Simulation summary

r²SCAN+U gives tetragonal Ba2LaFe2O7 in I4/mmm a wavelength (dip in reflectance) of 670 nm and a reflectance (dip in reflectance) of 11 %.
r²SCAN+rVV10, corrected for spin-orbit coupling predicts that β-uranyl oxide (remark: it relaxed far from the starting structure) has a formation energy of -3.20 eV/atom. Experimentally, it has a formation enthalpy of -1220 kJ/mol (β).
r2SCAN meta-GGA predicts that trigonal Rb2Ga2Sb2O7 in P-3m1 has a mean Bader charge (Rb) of 0.87 e, a mean Bader charge (Ga) of 1.96 e, a mean Bader charge (Sb) of 1.83 e and a mean Bader charge (O) of -1.33 e.
r2SCAN meta-GGA gives tetragonal ZrNi2Si2 in I4/mmm (on the lattice of TaNi2Si2) a density of states within about 0.2 eV of the Fermi level of 0.677 states/eV per atom.
DFT (PBEsol) gives tetragonal SnSTe in I4_1md (remark: doubtful: this method may have relaxed the cell to another structure than the given one) a density of states within about 0.4 eV of the Fermi level of 0.371 states/eV per atom.
r2SCAN meta-GGA gives Ti4Ta2Nb2Mo in P-1 a field gradient Vzz (Ta) of 3.17 ×10²¹ V/m², a field gradient's asymmetry (Ta) of 0.99, a quadrupole coupling size (Ta) of 243 MHz, a highest NQR line (Ta) of 46.5 MHz, a field gradient Vzz (Nb) of -3.03 ×10²¹ V/m² and a field gradient's asymmetry (Nb) of 0.24.
r²SCAN+rVV10 predicts that In–Se glass (11 at.% In and 89 at.% Se) has a density of 4.553 g/cm³, a mean coordination of 2.422, a mean bond length of 2.489 Å and a formation energy of -0.070 eV/atom.
r2SCAN meta-GGA predicts that orthorhombic YB3O6 (yttrium metaborate) in Ibam has a highest polar longitudinal frequency of 1544 cm-1.
r²SCAN+U predicts that rhombohedral MgFeScO4 in R3m has a formation energy of -2.85 eV/atom.
HSE06 hybrid DFT gives CuZnP in C2 a calculated band gap of 0.27 eV.
MACE-MPA-0+D3(BJ) (machine-learned potential) predicts that orthorhombic Ba2TiSnO6 in Pmm2 has a formation energy of -2.88 eV/atom.
r²SCAN+rVV10 predicts that monoclinic Ag3NpI2Cl6 in C2/m has a calculated band gap with spin-orbit coupling of 0.00 eV.